Crystal  Symmetry  System  Theory  Highest power factor normalised by the relaxation time at room temperature [×10¹⁰ W/(m K² s)]  Highest power factor normalised by the relaxation time at 600 K [×10¹⁰ W/(m K² s)]  Highest power factor normalised by the relaxation time at 900 K [×10¹⁰ W/(m K² s)]
monoclinic GaO₃Y  #15  hole carriers  HSE06 + SOC  8.0  15  18